r2SCAN meta-GGA run on tetragonal NbRu2Al [P4/mmm] finished: cell volume (4 atoms) = 58.20 Å³, volume per atom = 14.55 Å³
DFT (PBEsol) run on orthorhombic Cd2AlNO2 [Cmc21] finished: cell volume = 329.7 Å³, number of atoms in the cell = 24, volume per atom = 13.74 Å³